First-principles data

## Co3Si (No. 63), (221) surface plane
DFT-PBEsol results
work function φ: 5.10 eV

## CaYTeSe (No. 160), (11-20) surface plane, 6.3 Å film
DFT (r2SCAN) results
work function φ: 2.66 eV

## TmNiGa4 (No. 63), (100) surface plane, outermost layer TmNiGa4, subsurface TmNiGa4
DFT (r2SCAN) results
work function φ: 4.30 eV

## Ti2Ni, (101) film, about 14 Å thick ({310} on the underlying cubic axes)
hybrid DFT (HSE06) results
work function φ: 3.13 eV

## LaInO (No. 129), (101) surface plane
DFT (r2SCAN) results
work function φ: 2.74 eV

## BaNiGe (No. 62), (001) surface plane, outermost layer Ba, subsurface Ge
DFT (r2SCAN) results
work function φ: 2.20 eV

## LiCN (lithium cyanide) (No. 63), (101) surface plane
DFT (r2SCAN) results
work function φ: 2.89 eV

## Hf2MnCo (No. 123), (100) surface plane, outermost layer MnCo, subsurface 2 Hf
DFT (r2SCAN) results
work function φ: 3.89 eV